r2SCAN meta-GGA gives WRu$_2$Zn(110) surface in P4/mmm (4.3 Å thick) a WF of 4.83 eV. r2SCAN meta-GGA predicts that GdFe$_2$Si$_2$(001) surface in I4/mmm (outermost layer Si, subsurface 2 Fe) has a WF of 4.45 eV. r2SCAN meta-GGA gives the (101) surface of Ba4Sc3O10 in I4/mmm (ending in Ba over O, Ba, O, Ba and O) a WF of 3.37 eV. HISS predicts that Ag$_5$Se(10-10) surface in P-62m (8.7 Å thick) has a WF of 4.03 eV. r2SCAN meta-GGA predicts that the (100) surface of Ca3Au3In in Pnma (ending in Ca over Ca and In) has a WF of 2.57 eV. r2SCAN meta-GGA gives the (100) surface of TiIrO4 in Pmn21 (9.2 Å film) a WF of 5.35 eV. r2SCAN meta-GGA gives Y$_3$Pd$_4$(11-20) surface in R-3 (outermost layer half a layer of Pd, subsurface Y) a WF of 3.55 eV. r2SCAN meta-GGA gives HfCuGeAs(112) surface in P4/nmm a WF of 4.43 eV. r²SCAN+SOC gives the (11-20) surface of InSnBi in P3m1 (3.4 Å film) a WF of 4.11 eV. r2SCAN meta-GGA predicts that Y$_3$MgZn$_4$(10-11) surface in R-3m (outermost layer Y, subsurface Zn, Y, Zn and Y) has a WF of 3.08 eV. r2SCAN meta-GGA predicts that GdPdSb(0001) surface in P6$_3$mc (outermost layer half a layer of Gd, subsurface Sb) has a WF of 2.35 eV. r2SCAN meta-GGA gives La$_2$Rh$_3$Ir(01-12) surface in R-3m (outermost layer half a layer of La, subsurface 2 Rh) a WF of 3.33 eV. r2SCAN meta-GGA gives the (310) surface of Zr3S in P42/n a WF of 3.21 eV. r2SCAN meta-GGA predicts that the (131) surface of LiMg2Ag2 in Cmcm has a WF of 3.53 eV. DFT-LDA gives Ir$_2$CuZn(110) surface in P4mm (7.7 Å thick) a WF of 4.81 eV. r2SCAN meta-GGA gives Hf$_2$In(001) surface in I4/mmm (outermost layer Hf, subsurface Hf) a WF of 4.09 eV. r2SCAN meta-GGA predicts that Ba$_4$AgZn$_3$(001) surface in Pmm2 (outermost layer Ba, subsurface Zn, Zn, Ba, Ba and Zn) has a WF of 1.97 eV. r2SCAN meta-GGA predicts that NpAl$_2$(100) surface in Fd-3m (outermost layer half a layer of Al, subsurface Np) has a WF of 3.52 eV. r2SCAN meta-GGA predicts that VPd$_6$In(101) surface in P4/mmm (outermost layer Pd, subsurface PdIn) has a WF of 4.35 eV. r2SCAN meta-GGA gives Th$_4$ZrAgIn$_2$(101) surface in I4/mcm a WF of 3.47 eV. r2SCAN meta-GGA predicts that the (10-11) surface of Hf2TlC in P63/mmc (ending in Tl over Hf and C) has a WF of 3.83 eV. r²SCAN+rVV10 gives the (100) surface of Li5Te4F in I-4 a WF of 5.61 eV. r2SCAN meta-GGA predicts that Fe$_3$Ir(110) surface in P4/mmm (outermost layer FeIr, subsurface 2 Fe) has a WF of 4.34 eV. r2SCAN meta-GGA gives the (010) surface of ScB2C2 in Pbam (ending in BC over BC) a WF of 5.92 eV. r2SCAN meta-GGA gives Ti$_5$Al$_2$C$_3$(01-12) surface in R-3m a WF of 3.98 eV. r2SCAN meta-GGA predicts that YMgGa(10-10) surface in P-62m (outermost layer Mg, subsurface YMgGa) has a WF of 3.42 eV. r2SCAN meta-GGA gives RuGa$_3$(001) surface in P4$_2$/mnm (outermost layer half a layer of Ga, subsurface RuGa) a WF of 4.47 eV. GGA-PBEsol gives HfIrGe(100) surface in Pnma (6.5 Å thick) a WF of 3.29 eV. r2SCAN meta-GGA gives NiPt$_2$(103) surface in I4/mmm (outermost layer NiPt$_2$, subsurface NiPt$_2$) a WF of 5.23 eV. r2SCAN meta-GGA predicts that MgGa$_5$(010) surface in C2/m (8.0 Å thick) has a WF of 4.27 eV. r2SCAN meta-GGA predicts that DyCr$_6$Ge$_6$(100) surface in Amm2 (outermost layer 2 Ge, subsurface Ge) has a WF of 5.00 eV. r²SCAN+SOC predicts that Ba$_2$Pt$_3$Zn$_6$(10-10) surface in P-62m (20.3 Å thick) has a WF of 2.79 eV.